We ran r2SCAN+U on LiMn2O4 (lithium manganese oxide) (space group Pmn2_1, no. 31) and found that its unit cell volume is 137.6 Å³ and its number of atoms in the cell is 14.
We ran r2SCAN+rVV10 on Ga2Se5 (space group C2/m, no. 12) and found that its unit-cell volume (Z = 2) is 348.2 Å³ and its volume per atom is 24.87 Å³.
We ran rev-vdW-DF2 on VCu (space group Pm-3m, no. 221) and found that its conventional cell volume is 25.44 Å³ and its number of formula units Z is 1.
When ScGe (scandium monogermanide) (space group Immm, no. 71) is calculated with DFT (r2SCAN), the unit cell volume (Z = 6) is 231.5 Å³.
When MnIrO4 (space group I41md) is calculated with r2SCAN+rVV10, the conventional cell volume (24 atoms) is 236.9 Å³.
When Li3Nb3FeOs2Sn3 (space group Imm2, no. 44) is calculated with DFT-PBEsol, the unit cell volume (24 atoms) is 362.6 Å³ and the volume per atom is 15.11 Å³.
We ran SevenNet-l3i5 (machine-learned potential) on MgGaN (space group P4/nmm, no. 129) and found that its volume of the unit cell is 79.46 Å³ and its number of atoms in the cell is 6.
We ran DFT-PBEsol on FeSeS (space group Pmn2_1, no. 31) and found that its unit cell volume (Z = 2) is 86.43 Å³.
When tetragonal PTO (space group P4mm, no. 99) is calculated with DFT-PBEsol, the volume of the unit cell is 63.50 Å³, the number of atoms in the cell is 5 and the volume per atom is 12.70 Å³.
When PdAl2Se3 (space group Cc, no. 9) is calculated with DFT (r2SCAN), the cell volume V (24 atoms) is 534.2 Å³.
We ran DFT-PBE on cubic niobium nitride and found that its volume of the conventional unit cell is 86.26 Å³, its number of formula units Z is 4 and its volume per atom is 10.78 Å³.
When BaSrBiTaO6 (space group Pc) is calculated with DFT (r2SCAN), the unit-cell volume (Z = 2) is 306.0 Å³ and the volume per atom is 15.30 Å³.